Calculated properties

Ba2Bi2Si4O13 in C2/c; r²SCAN; bulk elastic modulus 67 GPa